DFT results

[hybrid DFT (HSE06)] MgZn2S3 (Imm2), on the lattice of MgZn2Se3: theoretical Eg (direct) = 3.008 eV
[DFT (r2SCAN)] Al5As2P2Sb (R3m, no. 160): theoretical Eg (direct) = 1.222 eV
[ωB97X] RbPbCl3 (R-3), +1.6% biaxial strain in the (11-20) plane: theoretical Eg (direct) = 9.105 eV
[sX-LDA] As2STe2, 2D form, bilayer, parallel stacking, Te over Te: theoretical Eg (direct) = 1.128 eV
[GW (G0W0@r2SCAN)] ZnHfO3 (R-3): theoretical Eg (direct) = 6.038 eV
[r2SCAN+D3(BJ)] HfSSe, 2D form: theoretical Eg (direct) = 1.972 eV
[rVV10] HNSr2 (P-3m1, no. 164): theoretical Eg (direct) = 1.594 eV
[DFT (r2SCAN)] potassium bromide KBr2 (C2/m, no. 12): theoretical Eg (direct) = 2.553 eV
[TASK] CdK2SiTe4, (100) surface slab, thickness ≈ 13 Å, indices referred to the ordered cell, S substituted for the outermost Te: theoretical Eg (direct) = 2.648 eV
[hybrid DFT (HSE06)] Cd2HgS2Se (Imm2, no. 44): theoretical Eg (direct) = 1.177 eV
[rVV10] C8H14O4 (P1, no. 1): theoretical Eg (direct) = 4.997 eV
[DFT (r2SCAN)] thallium zinc iodide TlZn2I5 (C2, no. 5), fixed CsZn2I5 cell: theoretical Eg (direct) = 3.523 eV
[hybrid DFT (HSE06)] In2Ga3P3As2 (R3m): theoretical Eg (direct) = 0.958 eV, hole effective mass (harmonic mean over directions) = 0.203 m0
[GW (G0W0@PBE)] AsI6Li2Tl (R-3, no. 148), uniaxial [0001] strain of -1%: theoretical Eg (direct) = 2.916 eV
[DFT-PBEsol] thortveitite (O7Sc2Si2), under 12 GPa: theoretical Eg (direct) = 4.932 eV
[TM] indium aluminum nitride In2Al3N5 (I-4m2, no. 119), fixed In2Ga3N5 cell: theoretical Eg (direct) = 0.882 eV
[hybrid DFT (HSE06)] Cd3SSe2 (Cmc21): theoretical Eg (direct) = 1.854 eV
[optB86b-vdW] AsLi2Se4Tl (I-42m, no. 121): theoretical Eg (direct) = 1.051 eV
[hybrid DFT (HSE06)] sodium gallium chloride Na4GaCl5 (C2/m, no. 12), ε_biax = -2% in the (001) plane: theoretical Eg (direct) = 4.856 eV, strain energy = 3.251 meV per atom, average in-plane stress (σxx + σyy)/2 (tensile > 0) = -0.978 GPa
[hybrid DFT (HSE06)] Be2ZnCd5S8 (C2): theoretical Eg (direct) = 2.876 eV
[DD-r2SCANH] Mg5ZnO6 (P-4m2), at 3 GPa: theoretical Eg (direct) = 6.017 eV
[HSE06+D3(BJ)] C6H6Te6 (P21/c, no. 14): theoretical Eg (direct) = 2.623 eV
[MS-B86bl] yttrium indium fluoride YInF6 (Fm-3m, no. 225): theoretical Eg (direct) = 6.414 eV
[hybrid DFT (HSE06)] lead tantalum oxide Pb3Ta2O8 (R-3m, no. 166): theoretical Eg (direct) = 4.317 eV